Computed values

With DFT (r2SCAN), we obtain for Mg3MnN3 (Cmcm) an energy above the convex hull of 83 meV atom⁻¹, a cohesive energy of 4.03 eV per atom and a calculated density of 3.50 g/cm^3.
With DFT (r2SCAN), we obtain for Gd10S19 (P4_2/n) an energy above the convex hull of 0.0 meV atom⁻¹, a cohesive energy of 5.37 eV per atom and a calculated density of 5.95 g/cm^3.
Calculations on Li3PmS6Tb2 (C2/m) with DFT (r2SCAN) (remark: 4f levels left out) yield an energy above the convex hull of 3 meV atom⁻¹ and a calculated density of 4.45 g/cm^3.
With DFT (r2SCAN), we obtain for O6Si2Ti (C2/c) an energy above the convex hull of 24 meV atom⁻¹, a cohesive energy of 6.55 eV per atom and a calculated density of 3.17 g/cm^3.
With DFT (r2SCAN), we obtain for BaC2K2O6 (R-3m) an energy above the convex hull of 36 meV atom⁻¹, a cohesive energy of 5.40 eV per atom and a calculated density of 3.12 g/cm^3.
With DFT (r2SCAN), we obtain for BaCa2MoO6 (R-3) an energy above the convex hull of 118 meV atom⁻¹, a cohesive energy of 5.71 eV per atom and a calculated density of 4.10 g/cm^3.
With r2SCAN+rVV10, we obtain for LiScGeSe3 (P21/m) an energy above the convex hull of 26 meV atom⁻¹, a cohesive energy of 4.28 eV per atom and a calculated density of 4.53 g/cm^3.
With DFT (r2SCAN), we obtain for F6KMg2Tl (P4/mmm) an energy above the convex hull of 0.0 meV atom⁻¹, a cohesive energy of 4.49 eV per atom, a calculated density of 5.15 g/cm^3 and a formation energy with SOC of -3.303 eV per atom.
Calculations on F8KPuSn2 (P-1) with r2SCAN+U yield an energy above the convex hull of 74 meV atom⁻¹ and a calculated density of 5.17 g/cm^3.
With DFT (r2SCAN), we obtain for CrO6PaY (P312) an energy above the convex hull of 238 meV atom⁻¹, a cohesive energy of 6.62 eV per atom, a calculated density of 6.71 g/cm^3 and a formation energy with SOC of -3.184 eV per atom.
Calculations on LuMoO4 (C2/c) with r2SCAN+U yield an energy above the convex hull of 0.0 meV atom⁻¹ and a calculated density of 7.90 g/cm^3.
Calculations on Mg5Mo2O30Sr10W3 (I4/m) with DFT (r2SCAN) yield an energy above the convex hull of 0.0 meV atom⁻¹, a cohesive energy of 5.91 eV per atom, a calculated density of 5.98 g/cm^3 and a formation energy with SOC of -2.967 eV per atom.
Calculations on Br6Rb4Sn (R-3c) with r2SCAN+rVV10 yield an energy above the convex hull of 2 meV atom⁻¹, a cohesive energy of 3.12 eV per atom, a calculated density of 3.84 g/cm^3 and a formation energy with SOC of -1.687 eV per atom.
Calculations on Cl8Cs3Mn2Rb (P-3m1) with r2SCAN+U+rVV10 yield an energy above the convex hull of 82 meV atom⁻¹ and a calculated density of 2.98 g/cm^3.
Calculations on KPuSeTe (R3m) with r2SCAN+rVV10 yield an energy above the convex hull of 11 meV atom⁻¹, a cohesive energy of 4.09 eV per atom, a calculated density of 6.13 g/cm^3 and a formation energy with SOC of -1.613 eV per atom.
With r2SCAN+rVV10, we obtain for Li6ZnI8 (Fm-3m) an energy above the convex hull of 24 meV atom⁻¹, a cohesive energy of 2.74 eV per atom, a calculated density of 4.47 g/cm^3 and a formation energy with SOC of -1.188 eV per atom.
Calculations on As4Cs2GeMg3 (C222) with r2SCAN+rVV10 yield an energy above the convex hull of 0.0 meV atom⁻¹, a cohesive energy of 3.03 eV per atom and a calculated density of 4.17 g/cm^3.
With DFT (r2SCAN), we obtain for F2KNO (Pnma) an energy above the convex hull of 0.0 meV atom⁻¹, a cohesive energy of 3.51 eV per atom and a calculated density of 2.27 g/cm^3.
With r2SCAN+rVV10, we obtain for Br6CsLiPu (P-31c) an energy above the convex hull of 56 meV atom⁻¹, a cohesive energy of 3.39 eV per atom, a calculated density of 4.12 g/cm^3 and a formation energy with SOC of -1.737 eV per atom.
Calculations on Cl18In2Nb6V (R-3) with r2SCAN+U yield an energy above the convex hull of 9 meV atom⁻¹ and a calculated density of 3.97 g/cm^3.
With r2SCAN+U, we obtain for chromium jarosite (Cr3H6KO14S2) an energy above the convex hull of 0.0 meV atom⁻¹ and a calculated density of 3.12 g/cm^3.
With DFT (r2SCAN), we obtain for F7HfTl3 (R3m) an energy above the convex hull of 2 meV atom⁻¹, a cohesive energy of 4.64 eV per atom, a calculated density of 7.42 g/cm^3 and a formation energy with SOC of -2.883 eV per atom.
With r2SCAN+U, we obtain for F10Mn4Zn (R-3m) an energy above the convex hull of 50 meV atom⁻¹ and a calculated density of 4.66 g/cm^3.
With DFT (r2SCAN), we obtain for FeH6LiRb2 (P-3m1) an energy above the convex hull of 0.0 meV atom⁻¹, a cohesive energy of 2.45 eV per atom and a calculated density of 2.78 g/cm^3.
Calculations on C24H22N8O8Zn (P-1) with r2SCAN+rVV10 yield an energy above the convex hull of 301 meV atom⁻¹, a cohesive energy of 4.96 eV per atom and a calculated density of 1.74 g/cm^3.
With r2SCAN+rVV10, we obtain for CrP3Sr3 (Cmce) an energy above the convex hull of 23 meV atom⁻¹, a cohesive energy of 3.97 eV per atom and a calculated density of 3.66 g/cm^3.
Calculations on CuAs2O6 (P42/mnm) with r2SCAN+U yield an energy above the convex hull of 101 meV atom⁻¹ and a calculated density of 6.09 g/cm^3.
Calculations on Cs3Tm2BiSe6 (C2/m) with r2SCAN+rVV10 (remark: 4f levels left out) yield an energy above the convex hull of 0.0 meV atom⁻¹, a calculated density of 6.18 g/cm^3 and a formation energy with SOC of -1.636 eV per atom.
With r2SCAN+U, we obtain for O12P4V (C2/c) an energy above the convex hull of 38 meV atom⁻¹ and a calculated density of 2.93 g/cm^3.
With DFT (r2SCAN), we obtain for C2CaO6Sn (R-3) an energy above the convex hull of 112 meV atom⁻¹, a cohesive energy of 5.63 eV per atom, a calculated density of 3.52 g/cm^3 and a formation energy with SOC of -1.867 eV per atom.
Calculations on Ca2SeBr2 (P-3m1) with r2SCAN+rVV10 yield an energy above the convex hull of 2 meV atom⁻¹, a cohesive energy of 4.33 eV per atom and a calculated density of 3.59 g/cm^3.
With r2SCAN+rVV10, we obtain for C16H18Cs2N4O12V2 (P-1) an energy above the convex hull of 184 meV atom⁻¹, a cohesive energy of 4.99 eV per atom and a calculated density of 2.34 g/cm^3.